Calculated properties

formula, symmetry, theory, remark, result
Cu2HgGeTeSe3, Cm, r²SCAN+rVV10, -, unit cell volume 386.2 Å³; number of atoms in the cell 16
hexagonal Hf3YN5, P63/mmc, r2SCAN meta-GGA, -, unit cell volume 238.7 Å³; number of formula units Z 2; volume per atom 13.26 Å³
monoclinic HfZrSr2O6, P21/c, SevenNet-0 (machine-learned potential), -, unit cell volume 282.1 Å³; number of formula units Z 2; volume per atom 14.11 Å³
monoclinic MnCaS2O8, C2/m, LDA+U, -, unit cell volume 291.2 Å³; number of atoms in the cell 24
trigonal PtKRbC2, P3m1, mBEEF, -, unit cell volume 128.2 Å³; number of formula units Z 1
cubic VS, Fm-3m, GGA-PBEsol, not the ground state, unit cell volume 113.0 Å³; number of formula units Z 4
orthorhombic NiCo4, Immm, r²SCAN+rVV10, -, unit cell volume 106.1 Å³; number of atoms in the cell 10; volume per atom 10.61 Å³
KLaRuO4, I4mm, GGA-PBEsol, -, unit cell volume (Z = 2) 185.5 Å³; volume per atom 13.25 Å³
monoclinic Ti4Cr3Li11O18, C2/m, r²SCAN+U, -, unit cell volume (72 atoms) 632.9 Å³
monoclinic ZrMgLi2S4, P2/m, GGA-PBEsol, -, unit cell volume (Z = 1) 138.8 Å³
Fe4Pt4Pd2MnNi5, P2/m, PET-OMat-S (machine-learned potential), -, unit cell volume 211.7 Å³; number of atoms in the cell 16; volume per atom 13.23 Å³
cubic YMg3, Pm-3m, TM, -, unit cell volume 98.81 Å³; number of formula units Z 1